Computed values

Task: estimate the WC result for CsYSTe [R3m].
Answer: ΔE_f -1.6 eV/atom

Task: estimate the vdW-DF2 result for Mg3ZnO4 [Pmmm] (-1% uniaxial strain along [010]).
Answer: calculated band gap 3.4 eV

Task: estimate the hybrid DFT (HSE06) result for IrCu₃ [P6̄m2].
Answer: electronic density of states near the Fermi level (within about 0.2 eV) 0.418 states/eV per atom

Q: What does r2SCAN + SOC give for mobile holes (h⁺) in K₂PdH₄ [I4/mmm] (remark: The holes are so heavy that they may hop rather than move in bands, which the calculation assumes)?
A: The thermoelectric power (TEP) at 300 K with doping of 1e+18 per cubic centimetre is 801 uV/K, the thermoelectric power (TEP) at 300 K with doping of 1e+19 per cubic centimetre is 602 uV/K, the thermoelectric power (TEP) at 300 K with doping of 1e+20 per cubic centimetre is 404 uV/K and the thermoelectric power (TEP) at 300 K with doping of 1e+21 per cubic centimetre is 209 uV/K.